{"compound": "BaSrMg2", "space_group": "Fm-3m", "method": "r²SCAN", "remark": "metallic, and in good metals electrons carry most of the heat", "bulk over shear modulus": 1.60, "longitudinal sound speed [km/s]": 3.44, "transverse sound speed [km/s]": 2.01, "mean sound speed [km/s]": 2.23, "Debye temperature [K]": 195, "minimum lattice thermal conductivity [W/(m K)]": 0.36}
{"compound": "Fddd Sc2S3(001)/F-43m LiAlGe(110) junction", "method": "r2SCAN+rVV10 with HSE06 band edges", "valence offset (film less substrate) [eV]": -1.66, "conduction offset (film less substrate) [eV]": -0.0505}
{"compound": "Mn3TiP4O16", "space_group": "Pm, #6", "method": "r2SCAN+U", "site moments (Ti) [μB]": 0.04}
{"compound": "Ni3BrCl7", "space_group": "Cm, #8", "method": "HSE06", "calculated least direct gap [eV]": 0.59}
{"compound": "Hf0.67Si0.18Bi0.15O1.925 glass", "method": "r2SCAN+rVV10", "remark": "a learned potential made the glass", "density [g/cm³]": 7.99}
{"compound": "Ga4Ni6Ca", "space_group": "P-6m2, #187", "method": "r²SCAN", "unscreened plasma energy of free electrons [eV]": 3.46, "least unscreened plasma energy over polarisations [eV]": 3.13, "lowest plasmon [eV]": 14.48, "plasmonic quality −ε1/ε2 at 633 nm": 0.32, "sunlight absorbed by an opaque piece [%]": 39, "daylight through a 10 nm film [%]": 27}
{"compound": "B3 beryllium telluride", "system": "on the r2SCAN structure", "method": "an optimally tuned hybrid with spin-orbit coupling", "calculated band gap [eV]": 2.82, "observed": "band gap 2.8 eV (indirect)"}
{"compound": "SnBeSb2", "system": "(110)-cut slab, about 11 Å thick (on the ordered crystal's own axes), with P for the outermost Sb", "method": "optB86b-vdW", "electron affinity [eV]": 4.85}
{"compound": "(010) Al3GaInP5 surface", "space_group": "Imm2, #44", "system": "7.8 Å film", "method": "HSE06", "surface energy [J/m2]": 0.88}
{"compound": "Cd3Zn2S3Te2", "space_group": "Cm", "system": "(010) surface, 4.2 Å film", "method": "HISS", "calculated smallest direct gap [eV]": 3.522}
{"compound": "EuKAsO4", "space_group": "P21/m, #11", "method": "r2SCAN+U", "mean spins with what they induce (Eu) [μB]": 6.99}
{"compound": "Mn2Pt9Ga", "space_group": "P4/mmm", "method": "r²SCAN", "quadrupole coupling size (Ga) [MHz]": 1.04, "highest NQR line (Ga) [MHz]": 0.522}
{"compound": "Ce3PN5", "space_group": "I4/mcm", "method": "r²SCAN", "magnetic moment [μB/atom]": 0.22}
{"compound": "(100) ZnSr2NAs surface", "space_group": "P21/m, #11", "system": "19.5 Å film", "method": "PBEsol", "surface energy [J/m2]": 0.62}
{"compound": "AlTi3Zr2", "space_group": "P-62c, #190", "method": "r²SCAN", "colour CIELAB (L*)": 80, "colour CIELAB (a*)": -1, "colour CIELAB (b*)": 1, "colour CIELAB (C*)": 1}
{"compound": "P4/nmm BiOCl(001)/I-42d MgGeP2(001), fit 2", "method": "r2SCAN+rVV10", "work of separation [J/m²]": 0.582, "shortest distance across [Å]": 2.50, "interface dipole [eV]": 0.354}
{"compound": "AuS2Cl", "space_group": "C2221, #20", "system": "on the lattice of AuS2Br", "method": "HSE06+D3", "calculated band gap [eV]": 1.87}
{"compound": "FeBi3Ba4O12", "space_group": "Im-3m, #229", "method": "r2SCAN+U", "nearest neighbours (Fe–O) [Å]": 2.06, "nearest neighbours (Bi–O) [Å]": 2.13, "nearest neighbours (Ba–O) [Å]": 3.01}
{"compound": "CuAu-I ordered InGaAs2", "space_group": "P-4m2", "system": "Zn on Ga's site, an ordered alloy", "method": "HSE06", "remark": "shallow levels aren't counted", "only stable charge [e]": -1}
{"compound": "HgNb4C2As", "space_group": "P-6m2, #187", "method": "PET-OMAD-S (machine-learned potential)", "remark": "without LO-TO splitting", "highest zone-center phonon [cm-1]": 630}
{"compound": "Mo4TaZr", "space_group": "Cmmm, #65", "system": "+3.6% shear strain between [010] and [001]", "method": "r²SCAN", "mean distance to the nearest neighbour [Å]": 2.708, "shortest distance from Ta to its first shell of neighbours [Å]": 2.802, "longest distance from Ta to its first shell of neighbours [Å]": 3.210}
{"compound": "AlNiGd3S7", "space_group": "P63, #173", "method": "r2SCAN and HSE06", "remark": "signs depend on the cell's orientation", "piezoelectric stress coefficient (e14) [C/m²]": -0.01, "piezoelectric stress coefficient (e15) [C/m²]": 0.11, "piezoelectric stress coefficient (e31) [C/m²]": 0.00, "piezoelectric stress coefficient (e33) [C/m²]": -0.91}
{"compound": "Cs2CaCdBr6", "space_group": "P-3m1", "method": "r2SCAN+rVV10 shifted to the HSE06 gap", "onset of direct absorption at 1 per μm [eV]": 4.66, "calculated onset above band gap [eV]": 0.22, "onset of direct absorption at 10 per μm [eV]": 5.26, "direct absorption at 589 nm [per μm]": 0.00, "efficiency of an ideal solar cell 0.5 μm thick by direct absorption [%]": 0.0}
{"compound": "Mg4TeSe2S", "space_group": "P-4m2", "method": "r2SCAN+rVV10 and r2SCAN", "remark": "signs depend on the cell's orientation", "piezoelectric stress coefficient (e15) [C/m²]": 0.23, "piezoelectric stress coefficient (e31) [C/m²]": 0.27}